DFT results

compound; symmetry; system; method; remark; result; experiment
tetragonal Y-Pt-Sn compound YPtSn3; I4mm; -; r2SCAN meta-GGA; -; "unscreened plasma energy of free electrons 4.05 eV; least unscreened plasma energy over polarisations 2.33 eV; lowest plasmon 13.21 eV; sunlight absorbed by an opaque piece 38 %; daylight through a 10 nm film 15 %; width of hyperbolic range 0.02 eV"; -
trigonal Pb6SSe2Te3; P3m1; P on the Se site (PSe) (site 2 of 2), 1 in 8; r2SCAN meta-GGA; doubtful; substitution energy 1.83 eV; -
Zr3Nb3Ir2; R32; -; GGA-PBEsol; -; "lowest optical phonon at the zone centre (negative if imaginary) 108.7 cm⁻¹; resistivity from phonons at 300 K (in the basal plane) 34.13 μΩ cm; resistivity from phonons at 300 K (along c) 33.73 μΩ cm; electron-phonon coupling constant λ 0.455; electrons' mean free path at 300 K 4.058 nm"; -
Hf2ZrNi4Bi2Sb2; I-42m; at 300 K; r2SCAN meta-GGA; -; "median free path (heat carriers) 99 nm; median speed (heat carriers) 2.3 km/s; median lifetime (heat carriers) 37 ps"; -
tetragonal Mn-Pd-In compound Mn2Pd9In; P4/mmm; -; r2SCAN meta-GGA; -; "electrons per atom (filled shells, In 5p) 1.9; band centre from the Fermi level (filled shells, In 5p) -3.70 eV"; -
tetragonal Ca-Sc-Ni compound CaSc4Ni5; P4/mmm; -; BEEF-vdW; doubtful: it includes the strain energy of another functional's geometry; energy of formation -0.43 eV per atom; -
tetragonal iridium germanide (IrGe2); I4/mcm; -; r2SCAN meta-GGA; -; "reflectance (450 nm) 46 %; reflectance (550 nm) 48 %; reflectance (633 nm) 51 %; reflectance (650 nm) 52 %"; -
β-Ta2N(11-2-1)/tetragonal SrO2(001); -; -; r²SCAN+rVV10 with HSE06 band edges; this method failed a lab check: a barrier's change between two metals on one substrate; "electron barrier 2.61 eV; hole barrier 2.10 eV"; -
tetragonal Mg-Pd-Ga compound Mg5PdGa; P4/mmm; -; BLYP; -; energy of formation -0.36 eV per atom; -
monoclinic Pb2ZnO2Cl2; C2/m; -; DFT-LDA; -; volume 18.7 Å³ per atom; -
tetragonal Ti-V-Ir compound TiVIr6; P4/mmm; -; r2SCAN meta-GGA; -; "colour CIELAB (L*) 85; colour CIELAB (a*) 1; colour CIELAB (b*) -2; colour CIELAB (C*) 2"; -
La4Ir2Se; R-3m; -; r²SCAN+rVV10; -; "plasma frequency 1.19 eV; rms Fermi velocity 2.15 ×10⁵ m/s; resistivity times mean free path 83.2 ×10⁻¹⁶ Ω m²; lowest plasma frequency 0.89 eV; highest plasma frequency 1.31 eV; resistivity times mean free path along best axis 69.7 ×10⁻¹⁶ Ω m²"; -
orthorhombic Ti-W-Al-Cu compound Ti2W10AlCu3; Fmm2; -; EAM (force field); -; volume 16.1 Å³ per atom; -
Sc7Ge2Te2; Imm2; -; GGA-PBEsol; -; density of states within about 0.4 eV of the Fermi level 1.023 states/eV per atom; -
tetragonal Zr-Co-Ru compound Zr2CoRu; P4/mmm; -; r2SCAN meta-GGA; -; energy of formation -0.50 eV per atom; -
monoclinic indium hafnium oxide (In2Hf2O7); C2/m; -; r²SCAN+rVV10; -; mean electron mass 0.45 electron masses; -
LuNiSi3; Cmmm; -; r²SCANh; -; Debye temperature 499 K; -
4H-zinc sulfide; P6_3mc; -1% uniaxial strain along [1-100]; HSE06 hybrid DFT; -; theoretical smallest direct gap 3.278 eV; unstrained ZnS (4H, P63mc): band gap = 3.85 eV
tetragonal barium palladium indium germanide (BaPdInGe2); I4mm; -; r2SCAN meta-GGA; -; states at the Fermi level 0.34 per eV per atom; -
tetragonal Cu-Zn-Al compound CuZn3Al12; P4/mmm; -; r2SCAN meta-GGA; -; "interband ε2 (0.5 eV) 92; interband ε2 (0.75 eV) 49; interband ε2 (1 eV) 27; interband ε2 (1.25 eV) 16; interband ε2 (1.5 eV) 15; interband ε2 (2 eV) 36"; -
TaNb6Ge; R-3m; -; r2SCAN meta-GGA; -; "elastic constant (C11) 248 GPa; elastic constant (C12) 154 GPa; elastic constant (C13) 130 GPa; elastic constant (C33) 292 GPa; elastic constant (C44) 36.8 GPa; elastic constant (C14) -13.7 GPa"; -
trigonal W2MoTe2Se4; P3m1; -; r²SCAN+rVV10; -; "energy above hull 66 meV/atom; cohesive energy 4.74 eV/atom; density 8.34 g/cm³; formation energy with spin-orbit coupling -0.427 eV/atom"; -
ScCoBC; Pmm2; -; MACE-MPA-0 (machine-learned potential); -; volume 11.0 Å³ per atom; -
orthorhombic Bi2WO6 (bismuth tungstate); Aea2; -2.25% uniaxial strain along [010]; r2SCAN meta-GGA; -; "energy relative to the unstrained cell 1.896 meV/atom; uniaxial stress, positive in tension -1.916 GPa"; -
trigonal Zr3TiC2Se2; P3m1; -; r2SCAN meta-GGA; -; "plasma frequency 2.51 eV; rms Fermi velocity 4.41 ×10⁵ m/s; resistivity times mean free path 40.0 ×10⁻¹⁶ Ω m²; lowest plasma frequency 1.96 eV; highest plasma frequency 2.75 eV; resistivity times mean free path along best axis 33.8 ×10⁻¹⁶ Ω m²"; -
cubic barium gadolinium oxide (BaGd2O4); Fd-3m; -; r2SCAN meta-GGA; -; "elastic constant (C11) 132 GPa; elastic constant (C12) 94.5 GPa; elastic constant (C44) 45.8 GPa"; -
SrCu2O4; I41/a; O vacancy; r²SCAN with HSE06 band edges; further charges may be stable; "zero phonon line (hole capture at charge 0) 1.56 eV; relaxation energy (hole capture at charge 0) 0.25 eV; mean phonon energy (hole capture at charge 0) 49 meV; lower bound on the Huang Rhys factor (hole capture at charge 0) 5.1; classical barrier to nonradiative capture (hole capture at charge 0) 1.73 eV; emission peak if radiative (hole capture at charge 0) 1.31 eV"; -
orthorhombic lithium lanthanum silicide (Li2La2Si3); Cmcm; -; r2SCAN meta-GGA; -; "wavelength (dip in reflectance) 490 nm; reflectance (dip in reflectance) 45 %"; -
trigonal barium neptunium zirconium oxide (Ba3NpZr2O9); P-3m1; -; r2SCAN meta-GGA; -; theoretical least direct gap 1.75 eV; -
monoclinic Zr-Co-Ni-Bi compound Zr4CoNiBi2; Pm; -; r2SCAN meta-GGA; -; "states at the Fermi level per eV per atom of its element (Zr 4d) 0.77; states at the Fermi level per eV per atom of its element (Co 3d) 0.42; states at the Fermi level per eV per atom of its element (Ni 3d) 0.58; states at the Fermi level per eV per atom of its element (Bi 6s) 0.008; states at the Fermi level per eV per atom of its element (Bi 6p) 0.12"; -
trigonal magnesium zinc cobalt fluoride (MgZnCoF6); P-31c; (10-10) face, outermost layer ZnCoF4, subsurface Mg2F4; r²SCAN+U; -; moment within spheres of topmost atoms (Co) 2.52 μB; -
TaN(11-20) (P-62m)/Heusler Co2MnSn(100) stack; -; -; r²SCAN+rVV10; -; shortest distance across 1.98 Å; -